DFT results

r2SCAN meta-GGA run on Y2Co2Zn3 (space group C2/m) finished: Y 4d partial density of states at the Fermi level per eV per Y atom = 0.56, Co 3d partial density of states at the Fermi level per eV per Co atom = 0.59, Zn 3d partial density of states at the Fermi level per eV per Zn atom = 0.007
r2SCAN meta-GGA run on Dy2Cu12Ga5 (space group R-3m) finished: Dy 5d partial density of states at the Fermi level per eV per Dy atom = 1.22, Cu 3d partial density of states at the Fermi level per eV per Cu atom = 0.12, Ga 4s partial density of states at the Fermi level per eV per Ga atom = 0.052, Ga 4p partial density of states at the Fermi level per eV per Ga atom = 0.30
r2SCAN meta-GGA run on In₄Pt₃Ba (space group P4/mmm, No. 123) finished: Ba 5d partial density of states at the Fermi level per eV per Ba atom = 0.55, Pt 5d partial density of states at the Fermi level per eV per Pt atom = 0.29, In 5s partial density of states at the Fermi level per eV per In atom = 0.079, In 5p partial density of states at the Fermi level per eV per In atom = 0.42
r2SCAN meta-GGA run on RhCo₃ (space group Pmm2, No. 25) finished: Co 3d partial density of states at the Fermi level per eV per Co atom = 0.61, Rh 4d partial density of states at the Fermi level per eV per Rh atom = 0.41